First-principles data

When orthorhombic CaCl5NaRb2 [Cmcm] is calculated with r2SCAN+rVV10, the electron effective mass is 0.54 m_e.
We ran HSE06+D3(BJ) on trigonal Br6Ca6O2S [P-31m] and found that its electron effective mass is 0.72 m_e.